Simulation summary

Crystal & Symmetry & Method & Formation energy [eV/atom] \\
\hline
K$_{2}$Ba$_{2}$NpO$_{6}$ & C2/m, no. 12 & r2SCAN+U & -2.7 \\